Calculated properties

- Ti2Ge (I4/mcm): r2SCAN shear modulus 100 GPa, Young's modulus 242 GPa
- Y3Pd4In2 (C2/m): r2SCAN (remark: metallic, and in good metals electrons carry most of the heat) bulk over shear modulus 3.08, longitudinal sound speed 4.00 km/s, transverse sound speed 1.91 km/s, mean sound speed 2.14 km/s, Debye temperature 229 K, minimum lattice thermal conductivity 0.56 W/(m K)
- NaGaI2 (P4/mmm): r2SCAN+rVV10 shifted to the HSE06 gap refractive index at long wavelengths 2.44, electronic permittivity 5.97, refractive index at 589 nm 2.85, birefringence at long wavelengths 0.015, birefringence at 589 nm 0.073, onset of direct absorption at 1 per μm 2.01 eV
- TaZr2 (P6/mmm): PBEsol volume 20.2 Å³ per atom
- Sc2Cu4Zn3 (C2/m): r2SCAN width of hyperbolic range 0.00 eV, mean interband ε2 from 800 to 2500 nm 41
- Mg4SnSiO8 (F-43m): PBEsol mean electronic relative permittivity 3.394, mean lattice thermal conductivity at 300 K 10.28 W/(m K), mean lattice thermal conductivity at 300 K with a single isotope of each element 10.48 W/(m K), long-wavelength refractive index (mean over directions) 1.842, birefringence (extraordinary less ordinary index) 0.000
- HfAu6Zn (C2/m): r2SCAN calculated band gap 0.00 eV
- pyrite-type zinc disulfide, (110) facet, terminated by ZnS2 (out of Zn2S2) over S, from the bulk band edges: r2SCAN surface electron affinity 3.52 eV
- Sc2TiO5 (Cmc21): r2SCAN rms displacement along one axis at 298 K (Sc) 0.063 Å, rms displacement along one axis at 298 K (Ti) 0.064 Å, rms displacement along one axis at 298 K (O) 0.080 Å
- AgCr5S8 (P21/m): r2SCAN energy of formation -0.94 eV per atom
- HfRhCuGa (F-43m): r2SCAN volume 15.1 Å³ per atom
- Ge2SnSiO8 (Pmmm), ε_[001] = -2%, uniaxial: GW (G₀W₀@PBEsol) calculated band gap 3.96 eV